{"compound": "Cu3TeS3F", "space_group": "R3m", "method": "SevenNet-l3i5 (machine-learned potential)", "volume of the conventional unit cell (hexagonal axes, 24 atoms) [Å³]": 450.1, "volume per atom [Å³]": 18.75}
{"compound": "CsAuTe", "space_group": "Cmcm", "method": "MACE-MPA-0 (machine-learned potential)", "unit cell volume [Å³]": 543.0, "number of atoms in the cell": 12}